At the DFT (r2SCAN) level, the (013) surface of Co2Si-type Ni2Ge (spin polarisation off) shows a WF of 4.94 eV.
At the WC level, the (001) surface of RhSn4 (I41/acd) (17.4 Å film) shows a WF of 4.20 eV.
According to HSEsol, a (100) thin film of Zr2Ge (thickness: approx. 8 Å) has a WF of 3.60 eV.
At the HISS level, the (110) surface of Sc5ZrAu4 (P4/mmm) (9.4 Å film) shows a WF of 3.60 eV.
At the r²SCAN+rVV10 level, the (101) surface of tetragonal Ba3GeO (I4/mcm, #140) (terminated by half a plane of BaGe over Ba) shows a WF of 2.27 eV.
According to DFT (r2SCAN), the (101) surface of tetragonal TbCr4Al8 (I4/mmm, #139) (terminated by TbCr2Al2 over Al) has a WF of 3.88 eV.
At the DFT (r2SCAN) level, the (210) surface of tetragonal CrNb4S4 (I4/m, #87) shows a WF of 3.65 eV.
At the DFT (r2SCAN) level, the (201) surface of orthorhombic Y3TaN4 (Cmmm, #65) shows a WF of 1.61 eV.